Simulation summary

[r²SCAN] FePt₆Sn (P4/mmm): modulus of rigidity (G) = 74.1 GPa, Young's modulus E = 201 GPa, Poisson coefficient = 0.36, ρ_calc = 18 g cm⁻³, hydrostatic bulk modulus = 233 GPa, universal anisotropy factor A_U = 0.19
[r²SCAN] Ni₃MnSe₄ (P-43m): modulus of rigidity (G) = 20.6 GPa, Young's modulus E = 52.8 GPa, Poisson coefficient = 0.28, ρ_calc = 5.86 g cm⁻³, hydrostatic bulk modulus = 40.0 GPa, universal anisotropy factor A_U = 0.02
[r²SCAN] CoTi₃Se₆ (R-3): modulus of rigidity (G) = 44.7 GPa, Young's modulus E = 107 GPa, Poisson coefficient = 0.20, ρ_calc = 5.64 g cm⁻³, hydrostatic bulk modulus = 59.6 GPa, universal anisotropy factor A_U = 0.22
[r²SCAN] Hf₄N₃ (I-43m): modulus of rigidity (G) = 119 GPa, Young's modulus E = 304 GPa